{"formula": "MnRuIr2", "sg": "I4/mmm", "xc": "r²SCAN", "real part of the dielectric constant at a wavelength of 633 nm": -3.5, "ε_2 at 633 nm": 47}
{"formula": "CaYCuS₃", "sg": "P2₁/m", "xc": "r²SCAN", "electric field gradient V_zz at Ca [×10²¹ V/m²]": 0.92, "electric field gradient asymmetry η at the calcium nucleus": 0.92, "Ca quadrupolar coupling constant C_Q (absolute value) [MHz]": 0.908, "highest nuclear quadrupole resonance frequency of calcium [MHz]": 0.177, "electric field gradient V_zz at Y [×10²¹ V/m²]": -1.30, "electric field gradient asymmetry η at the yttrium nucleus": 0.33}
{"formula": "Mg₂ZnV₂O₈", "sg": "C2/m", "xc": "GGA-PBEsol", "bulk modulus K [GPa]": 122}
{"formula": "Ti₂PdAl₈", "sg": "P4/mmm", "xc": "r²SCAN", "mean interband ε″ (800–2500 nm)": 34}
{"formula": "Bi₆ZnO₈(SO₄)₂(201̄) slab", "sg": "C2", "case": "Bi termination above Bi and O, from the bulk band edges", "xc": "r²SCAN", "conduction band minimum below the vacuum level [eV]": 1.07}
{"formula": "CrV₂MoO₆", "sg": "R3", "case": "temperature: 600 K", "xc": "r²SCAN+U", "upper cut-off frequency enclosing 50% of the integrated spectral thermal conductivity κ(ω) [1/cm]": 91, "upper cut-off frequency enclosing 90% of the integrated spectral thermal conductivity κ(ω) [1/cm]": 229}
{"formula": "Hg₂TcO₂F₄", "sg": "C2/m", "xc": "r²SCAN+rVV10", "spacing between the uppermost valence band and the next one of like spin [eV]": 0.77}
{"formula": "ThCd2Sn", "sg": "P4/mmm", "xc": "r²SCAN", "Fermi-level density of states g(E_F) in the presence of SOC [per eV per atom]": 0.49}
{"formula": "C6H12CaO14P2", "sg": "P-1", "xc": "r²SCAN and r²SCAN+rVV10", "optical permittivity ε_opt": 2.51, "ionic dielectric constant": 2.34, "refraction index": 1.58, "optical birefringence": 0.183, "R (below E_g)": 0.051, "α_e [Å³ per formula unit]": 26.9}
{"formula": "Ag2ZnSiO4", "sg": "Pc", "case": "(10-1) surface, ending in O over Ag2ZnSi, from the bulk band edges", "xc": "HSE", "conduction band minimum below the vacuum level [eV]": 4.95}
{"formula": "InSn₄Bi", "sg": "C2/m", "xc": "r²SCAN", "electric field gradient V_zz at In [×10²¹ V/m²]": 7.79, "electric field gradient asymmetry η at the indium nucleus": 0.70, "In quadrupolar coupling constant C_Q (absolute value) [MHz]": 145, "highest nuclear quadrupole resonance frequency of indium [MHz]": 23.2, "electric field gradient V_zz at Bi [×10²¹ V/m²]": 13.4, "electric field gradient asymmetry η at the bismuth nucleus": 0.29}
{"formula": "AgCuPtF6", "sg": "P42nm", "xc": "r²SCAN", "remark": "has imaginary modes; without LO-TO splitting", "highest phonon wavenumber at q = 0 (without LO–TO splitting) [1/cm]": 517}
{"formula": "Ag2CdGeS2Se2", "sg": "Fmm2", "xc": "MVS", "electron band mass [mₑ]": 0.18}
{"formula": "LaFe₂Al₁₀", "sg": "Cmcm", "xc": "r²SCAN", "electric field gradient V_zz at La [×10²¹ V/m²]": -1.44, "electric field gradient asymmetry η at the lanthanum nucleus": 0.50, "La quadrupolar coupling constant C_Q (absolute value) [MHz]": 7.19, "highest nuclear quadrupole resonance frequency of lanthanum [MHz]": 1.50, "electric field gradient V_zz at Fe [×10²¹ V/m²]": 1.57, "electric field gradient asymmetry η at the iron nucleus": 0.05}
{"formula": "IrGa₅", "sg": "I4/mcm", "xc": "r²SCAN", "imaginary part of the interband dielectric function at 0.5 eV": 49, "imaginary part of the interband dielectric function at 0.75 eV": 31, "imaginary part of the interband dielectric function at 1 eV": 25, "imaginary part of the interband dielectric function at 1.25 eV": 18, "imaginary part of the interband dielectric function at 1.5 eV": 19, "imaginary part of the interband dielectric function at 2 eV": 18}
{"formula": "Sc₂NbVO₇", "sg": "Cm", "xc": "r²SCAN", "remark": "doubtful", "electron band mass [mₑ]": 1.29}
{"formula": "HgCd₂S₃", "sg": "Cmc2₁", "case": "S-on-Cd antisite defect (S_Cd)", "xc": "r²SCAN+rVV10 with HSE06 band edges", "remark": "further charges may be stable", "number of unpaired spins in charge state +2": 0.00, "number of unpaired spins in charge state +1": 1, "number of unpaired spins in charge state 0": 0.00}
{"formula": "LaAlSe2", "sg": "P21/m", "xc": "r²SCAN", "static relative permittivity": 32.3}
{"formula": "CaRh2Sn2", "sg": "I4/mmm", "xc": "r²SCAN", "n(Rh 4d) per atom summed over filled states": 8.5, "centroid of the occupied Rh 4d PDOS (E_F = 0) [eV]": -2.50, "n(Sn 5s) per atom summed over filled states": 1.4, "centroid of the occupied Sn 5s PDOS (E_F = 0) [eV]": -7.96, "n(Sn 5p) per atom summed over filled states": 2.9, "centroid of the occupied Sn 5p PDOS (E_F = 0) [eV]": -3.19}
{"formula": "CuPdTe₃", "sg": "P2₁/m", "xc": "r²SCAN+rVV10", "width of the hyperbolic region [eV]": 0.00, "mean interband ε″ (800–2500 nm)": 48}
{"formula": "TmWO₄Cl", "sg": "P1̄", "case": "temperature: 600 K", "xc": "r²SCAN", "cubic anharmonic force as a percentage of the harmonic force at classical thermal displacements": 20, "4ph percentage of the scattering rate of heat-carrying modes": 23, "tunnelling contribution as a percentage of thermal conductivity": 27}
{"formula": "MgAlON", "sg": "Pca2₁", "xc": "r²SCAN", "mean Bader basin volume V_Bader of Mg [Å3]": 5.1, "mean Bader basin volume V_Bader of Al [Å3]": 3.8, "mean Bader basin volume V_Bader of O [Å3]": 17.1, "mean Bader basin volume V_Bader of N [Å3]": 18.5}
{"formula": "LaAu4Ge2", "sg": "Cmmm", "xc": "r²SCAN", "real part of the dielectric constant at a wavelength of 633 nm": -2.9, "ε_2 at 633 nm": 16}
{"formula": "InSb₂Te", "sg": "P4/mmm", "xc": "r²SCAN+rVV10", "orbital-resolved DOS at E_F for In 5s (eV⁻¹ per In atom)": 0.25, "orbital-resolved DOS at E_F for In 5p (eV⁻¹ per In atom)": 0.17, "orbital-resolved DOS at E_F for Sb 5s (eV⁻¹ per Sb atom)": 0.056, "orbital-resolved DOS at E_F for Sb 5p (eV⁻¹ per Sb atom)": 0.51, "orbital-resolved DOS at E_F for Te 5s (eV⁻¹ per Te atom)": 0.036, "orbital-resolved DOS at E_F for Te 5p (eV⁻¹ per Te atom)": 0.29}